compound & space group & theory & result \\
\hline
orthorhombic FeNiCu2 & Pmm2, #25 & DFT-r2SCAN & distance to the convex hull 93 meV per atom; atomization energy per atom 4.24 eV per atom; DOS(EF) 0.54 per eV per atom; band-structure Sommerfeld coefficient γ_band 5.12 mJ/(mol K²); mass density 8.83 g cm⁻³ \\
GeTiO4 & P2/c & PET-OMAD-S (machine-learned potential) & lowest optical-branch frequency at the BZ center (negative for an imaginary mode) 159.9 cm^-1; orientation-averaged linear thermal expansion coefficient αL(300 K) 6.186 ×10⁻⁶ K⁻¹; mode-averaged Grüneisen parameter at T = 300 K 1.358; isobaric heat capacity at 300 K 109.68 J/(mol K); entropy S at T = 298.15 K 89.82 J/(mol K) \\